Simulation summary

PET-MAD-S 1.6+D3(BJ) (machine-learned potential) predicts that Ba2SrNAs [P4/mmm] has a shear modulus (Hill average) of 30.56 GPa, a Young's modulus (Hill average) of 75.27 GPa, an elastic constant C11 of 97.79 GPa, an elastic constant C12 of 15.93 GPa, an elastic constant C13 of 21.74 GPa and an elastic constant C33 of 106.9 GPa.

MACE-MPA-0 (machine-learned potential) gives BeCa2O3 [Imm2] (remark: doubtful) a shear modulus (Hill average) of 66.42 GPa, a Young's modulus (Hill average) of 168.7 GPa, a Poisson's ratio (Hill average) of 0.270, a longitudinal speed of sound in a polycrystal of 8.061 km/s, a transverse speed of sound in a polycrystal of 4.524 km/s and an elastic Debye temperature of 660.3 K.

WC gives HfVF6 [Fm-3m] a shear modulus (Hill average) of 29.17 GPa, a Young's modulus (Hill average) of 78.39 GPa, an elastic constant C11 of 233.2 GPa, an elastic constant C12 of 8.78 GPa, an elastic constant C44 of 6.09 GPa and a largest spin moment on one atom of 2.683 μB.

PET-OMat-S (machine-learned potential) predicts that trigonal ordered In₁.₅Al₀.₅AsBi [P3m1, trigonal] has a shear modulus (Hill average) of 14.82 GPa, a Young's modulus (Hill average) of 39.36 GPa, an elastic constant C11 of 53.40 GPa, an elastic constant C12 of 28.59 GPa, an elastic constant C13 of 27.77 GPa and an elastic constant C33 of 70.82 GPa.

PET-OMat-S (machine-learned potential) predicts that WNi2Pt2 [C2/m] has a shear modulus (Hill average) of 93.66 GPa, a Young's modulus (Hill average) of 249.1 GPa, a highest zone-centre vibration of the computed cell of 214.1 cm⁻¹, an energy of mixing from WNi4 and WPt4 in the I4/m structure of -31.36 meV/atom, a Poisson's ratio (Hill average) of 0.330 and a longitudinal speed of sound in a polycrystal of 4.691 km/s.

SevenNet-0 (machine-learned potential) predicts that orthorhombic Ni₂Pt₃Fe [Cmmm, orthorhombic] has a shear modulus (Hill average) of 71.68 GPa, a Young's modulus (Hill average) of 193.2 GPa, a Poisson's ratio (Hill average) of 0.348, a longitudinal speed of sound in a polycrystal of 4.436 km/s, a transverse speed of sound in a polycrystal of 2.144 km/s and an elastic Debye temperature of 301.6 K.

MACE-MPA-0 (machine-learned potential) predicts that La5LuBi2O6 [Cm] has a shear modulus (Hill average) of 24.71 GPa, a Young's modulus (Hill average) of 65.20 GPa, a highest zone-centre vibration of the computed cell of 429.3 cm⁻¹, an energy of mixing from La3BiO3 and Lu3BiO3 in the C2/m structure of 43.25 meV/atom, a Poisson's ratio (Hill average) of 0.319 and a longitudinal speed of sound in a polycrystal of 3.559 km/s.

SevenNet-l3i5+D3(BJ) (machine-learned potential) predicts that BaSrZr2O6 [Pmm2] has a shear modulus (Hill average) of 77.76 GPa, a Young's modulus (Hill average) of 198.4 GPa, a Poisson's ratio (Hill average) of 0.276, a longitudinal speed of sound in a polycrystal of 6.684 km/s, a transverse speed of sound in a polycrystal of 3.720 km/s and an elastic Debye temperature of 501.4 K.

SevenNet-0 (machine-learned potential) gives tetragonal caesium tetrafluoroargentate(III) (CsAgF₄) [P4/mmm, tetragonal] a shear modulus (Hill average) of 12.39 GPa, a Young's modulus (Hill average) of 33.57 GPa, an elastic constant C11 of 88.69 GPa, an elastic constant C12 of 15.84 GPa, an elastic constant C13 of 18.82 GPa and an elastic constant C33 of 63.94 GPa.

PET-OMat-S (machine-learned potential) predicts that CuBi2MnO6 [C2/m] (remark: not the ground state) has a shear modulus (Hill average) of 33.28 GPa, a Young's modulus (Hill average) of 89.93 GPa, a Poisson's ratio (Hill average) of 0.351, a longitudinal speed of sound in a polycrystal of 4.189 km/s, a transverse speed of sound in a polycrystal of 2.007 km/s and an elastic Debye temperature of 287.9 K.

PET-MAD-S 1.6 (machine-learned potential) predicts that tetragonal RuNb₅ [P4/mmm, tetragonal] has a shear modulus (Hill average) of 41.05 GPa, a Young's modulus (Hill average) of 112.0 GPa, an elastic constant C11 of 216.5 GPa, an elastic constant C12 of 112.3 GPa, an elastic constant C13 of 92.38 GPa and an elastic constant C33 of 206.6 GPa.

MACE-MPA-0 (machine-learned potential) gives tetragonal AlCu₆Ni [P4/mmm, tetragonal] a shear modulus (Hill average) of 54.11 GPa, a Young's modulus (Hill average) of 143.2 GPa, an elastic constant C11 of 170.1 GPa, an elastic constant C12 of 113.2 GPa, an elastic constant C13 of 121.0 GPa and an elastic constant C33 of 166.2 GPa.